First-principles data

Within r2SCAN with HSE06 band edges, a Tb-for-La substitution (Tb_La) in Ruddlesden-Popper Al₂La₂O₇Sr (in the growth environment that most promotes this defect) is found to have a formation energy with Fermi level at valence band top (charge 0) of 0.10 eV.